Formula, Symmetry, Theory, Result
orthorhombic BV, Pnma, DFT-r2SCAN, cell volume V (Z = 4) 71.96 Å³
hexagonal AlPtZr, P-62m, DFT-HSE06, cell volume V 158.8 Å³; number of formula units Z 3; volume per atom 17.65 Å³
Ba3SrHf2Re2O12, Pn-3m, DFT-r2SCAN, volume of the unit cell (40 atoms) 549.6 Å³
monoclinic Mg6S5Se, C2/m, DFT-r2SCAN, cell volume V 431.5 Å³; number of atoms in the cell 24